DFT results

DFT (PBE) run on vacancy-ordered double perovskite Cs2TiCl6 finished: cell volume V (Z = 4) = 1202 Å³